| formula | symmetry | theory | result |
|---|---|---|---|
| Ti2S | P-3m1 | GFN1-xTB (tight binding) | unit cell volume (Z = 1) 50.26 Å³ |
| BaSi2B2O8 | Pnma | r²SCAN | unit cell volume (Z = 4) 606.8 Å³ |